{"compound": "Ga₄CaSrO₈", "space_group": "P2₁", "method": "r2SCAN", "energy of formation [eV/atom]": -2.44}
{"compound": "Cu2GeTe2S", "space_group": "Imm2", "method": "r2SCAN", "energy of formation [eV/atom]": -0.17}
{"compound": "GaAgPt₂", "space_group": "I4/mmm", "method": "RPA@r2SCAN", "energy of formation [eV/atom]": -0.35}
{"compound": "AuAg₁₂Sb₃", "space_group": "Fmm2", "method": "N12", "remark": "doubtful: it includes the strain energy of another functional's geometry", "energy of formation [eV/atom]": -0.04}
{"compound": "AuAg₂PSe₄", "space_group": "I4̄", "method": "r2SCAN+rVV10", "energy of formation [eV/atom]": -0.04}
{"compound": "HfZrS4", "space_group": "C2/m", "method": "r2SCAN+rVV10", "energy of formation [eV/atom]": -1.79}
{"compound": "distorted inverse spinel VCuLiO₄", "method": "r2SCAN+U", "energy of formation [eV/atom]": -1.97}
{"compound": "SnBe₂SiAs₄", "space_group": "I4̄", "method": "r2SCAN", "energy of formation [eV/atom]": -0.26}
{"compound": "Bi₄Mg₅Ca", "space_group": "P3̄m1", "method": "r2SCAN", "energy of formation [eV/atom]": -0.51}
{"compound": "CoW₄Ti₉", "space_group": "P6₃/mmc", "method": "r2SCAN", "energy of formation [eV/atom]": -0.02}
{"compound": "Rb2ZnSe2", "space_group": "Ibam", "method": "r2SCAN+rVV10", "energy of formation [eV/atom]": -1.22}
{"compound": "SnAg", "space_group": "P4/nmm", "method": "PBEsol", "energy of formation [eV/atom]": 0.01}
{"compound": "CoMn₅", "space_group": "Amm2", "method": "PET-OMat-S (machine-learned potential)", "energy of formation [eV/atom]": -0.03}
{"compound": "Cu₂MgBa₂", "space_group": "P4/mbm", "method": "r2SCAN", "energy of formation [eV/atom]": 0.03}
{"compound": "CaPtPb2O6", "space_group": "Cmmm", "method": "r2SCAN", "energy of formation [eV/atom]": -1.42}
{"compound": "Sn₂GaCa₂", "space_group": "C2/m", "method": "r2SCAN", "energy of formation [eV/atom]": -0.59}